rhombohedral GaZnPtSr (R3m) was studied in DFT-r2SCAN, where its bare Drude plasma energy equals 5.15 eV, its lowest of the three principal unscreened plasma energies equals 2.64 eV, its lowest volume plasmon energy Ep equals 3.18 eV, its width Δ(ħω) of the transparency band above the plasmon equals 0.00 eV, its −Re(ε)/Im(ε) at a wavelength of 633 nm equals 1.3 and its absorptance averaged over the solar spectrum in the opaque limit equals 36 %.
Sn2AsTe (R-3m) was studied in r2SCAN+rVV10, where its bare Drude plasma energy equals 6.49 eV, its lowest of the three principal unscreened plasma energies equals 5.89 eV, its lowest volume plasmon energy Ep equals 15.52 eV, its −Re(ε)/Im(ε) at a wavelength of 633 nm equals 0.67, its absorptance averaged over the solar spectrum in the opaque limit equals 30 % and its T_vis of a 10 nm film equals 12 %.